Calculated properties

| Formula | Space group | Method | Computed band gap [eV] |
|---|---|---|---|
| Mn2SeS | Pmc21 | HSE06 | 3.55 |